DFT results

| Compound | Symmetry | System | Functional | Remark | Result |
|---|---|---|---|---|---|
| Ag2Br9MgRb3 | P-3m1 | - | r²SCAN+rVV10 | - | g(EF) 0.20 per eV per atom |
| H2Sn3Ti7 | Cmmm | double counting: fixed, bands: r2scan, kelvin: 600 | r²SCAN+DMFT at 600 K with a fixed double counting | - | percentage of magnetic-ion-derived states at the poorer edge of the DMFT gap Eg, reported as 0 if Eg is zero or set by a wide band 0.00 % |
| InSe on CdI2 | - | - | HSE06 with r²SCAN's spin-orbit shift | - | calculated band gap of CdI2 3.116 eV; calculated band gap of InSe 2.388 eV |
| AlCu2InSe4 | I-4 | - | r²SCAN | - | first moment of the normalized copper partial phonon density of states 113 cm-1; first moment of the normalized indium partial phonon density of states 123 cm-1; first moment of the normalized aluminum partial phonon density of states 304 cm-1; first moment of the normalized selenium partial phonon density of states 158 cm-1 |
| CGeSi | Ima2 | under an applied pressure of 6 GPa | PBEsol | - | DOS within ~0.2 eV of EF 0.365 states/eV per atom |
| CsWF6 | C2/c | - | r²SCAN+U | - | local magnetic moment on W 0.44 Bohr magnetons |
| Rb2Li3Cl5 | Immm | - | r²SCAN | - | electron band mass 0.63 m₀ |
| Bi4Sb2SeTe8 | Cm | - | BEEF-vdW | doubtful: it includes the strain energy of another functional's geometry | formation enthalpy -0.20 eV/atom |
| FeGaNi | P3m1 | - | r²SCAN | - | resistivity–mean free path product along the worst axis 11.6 ×10⁻¹⁶ Ω m²; transport spin polarization 89 % |
| Rb4PuO5 | I4 | - | r²SCAN shifted to the HSE06 gap | - | direct optical absorption onset E_onset at 1 μm⁻¹ 3.22 eV; calculated absorption onset energy minus bandgap 0.16 eV; direct optical absorption onset E_onset at 10 μm⁻¹ 4.23 eV; α_dir(589 nm) 0.00 per μm; ideal solar cell efficiency for a 0.5 μm thick absorber with direct absorption only 0.6 % |
| BiO6PtTi | P-3 | - | r²SCAN+rVV10 | - | ρ 8.33 g cm⁻³; signed distance to the hull of all other phases (positive above) 78 meV per atom; crystal binding energy relative to isolated atoms 5.13 eV/atom |
| Mg3P2(110) deposited on Ba2CaWO6(112) | - | - | r²SCAN+rVV10 | - | ideal work of separation 1.56 J/m^2; shortest interatomic distance across the interface 1.93 Å; interfacial dipole energy 1.05 eV |
| BaC4Ca3O12 | R32 | - | r²SCAN + SOC | - | VB spin splitting 0.00 meV; SOC-induced conduction-band spin splitting 0.00 meV |
| BrClGePr2 | P3m1 | - | r²SCAN+rVV10 | - | electron band mass 0.30 m₀ |
| AsInS4 | I-4 | - | r²SCAN+rVV10 | - | electron band mass 0.87 m₀ |
| (110) FeTa2V surface | Fm-3m | 8.7 Å thick layer | HSE06 | doubtful: it includes the strain energy of another functional's geometry | surface energy 2.85 J/m^2 |
| AlIn2Sc5 | I4/mmm | - | r²SCAN | - | net magnetization 0.43 μ_B/atom |
| Er2Be2GeO7 | P-421m | - | r²SCAN | - | Froehlich coupling parameter of the electron polaron 2.11; Eb (electron polaron) 141 meV; polaronic electron mass 0.72 m₀; mean LO phonon frequency ωLO 65 meV |
| Ir2TiZn | Fm-3m | - | HSE06 | - | net magnetization 0.00 μ_B/atom |
| C14H18N4 | Pc | - | r²SCAN+rVV10 | - | mh* (∥ c) 5.7 m₀; hole effective mass along [010] 16 m₀; mh* (⊥ bc plane) 22 m₀ |
| Ga3IrY | P2_1/m | 193Ir Mössbauer spectrum | r²SCAN | - | δIS (Ir, rel. to Ir metal) 0.41 mm/s |
| RbPaAs2 | R-3m | - | r²SCAN+rVV10 shifted to the HSE06 gap | - | RI (long-wavelength limit) 3.02; ε_inf 9.13; RI at 589 nm 4.72; birefringence in the long-wavelength limit 0.684; optical anisotropy Δn (589 nm) 2.205; direct optical absorption onset E_onset at 1 μm⁻¹ 2.00 eV |
| Ag3Bi4S8 | C2/m | - | r²SCAN | - | Ag 4d PDOS at EF (states/eV/Ag atom) 0.33; Bi 6s PDOS at EF (states/eV/Bi atom) 0.032; Bi 6p PDOS at EF (states/eV/Bi atom) 0.054; S 3p PDOS at EF (states/eV/S atom) 0.37 |
| HgSe2Zn | P-4m2 | electrons | HSE06 + SOC | - | Seebeck coefficient α for a doping density of 1e+18/cm³ at 900 K -320 μV K⁻¹; Seebeck coefficient α for a doping density of 1e+19/cm³ at 900 K -149 μV K⁻¹ |